Computed values

Crystal, Symmetry, Theory, Energy separation between the two highest valence bands [eV]
monoclinic BaHCl3, "P21/c, no. 14", r2SCAN+rVV10, 0.00